Simulation summary

compound & space group & theory & result \\
\hline
NO2 & P-1 & PET-MAD-S 1.6+D3(BJ) (machine-learned potential) & unit cell volume 78.07 Å³; number of atoms in the cell 6 \\
FePtO4 & P2/c & r2SCAN meta-GGA & unit cell volume (12 atoms) 122.0 Å³ \\
CdMnZnS3 & Imm2 & PET-OMat-S+D3(BJ) (machine-learned potential) & unit cell volume 261.3 Å³; number of formula units Z 2 \\
KTlAgTaSe4 & I222 & rev-vdW-DF2 & unit cell volume 433.2 Å³; number of atoms in the cell 16 \\
ReWS2Se2 & Pm & r2SCAN+D3(BJ) & unit cell volume 230.5 Å³; number of atoms in the cell 12 \\
TiRuNiAl & F-43m & DFT-LDA & unit cell volume 204.4 Å³; number of formula units Z 4 \\
KZnBi & P4/nmm & PET-OMAD-S+D3(BJ) (machine-learned potential) & unit cell volume (6 atoms) 165.3 Å³ \\
Mg3WO6 & P2_1/c & HSE06 hybrid DFT & unit cell volume 203.8 Å³; number of formula units Z 2; volume per atom 10.19 Å³ \\
Zr7N8 & Fm-3m & r2SCAN+rVV10 & unit cell volume 754.8 Å³; number of formula units Z 4 \\
Ti2O3 & Pbcn & r2SCAN meta-GGA & unit cell volume 202.8 Å³; number of formula units Z 4 \\
CoNi2Rh3Al6 & Pm & DFT (PBEsol) & unit cell volume 149.1 Å³; number of atoms in the cell 12 \\
ZrSn2O6 & P-31m & r2SCAN meta-GGA & unit cell volume 110.0 Å³; number of formula units Z 1 \\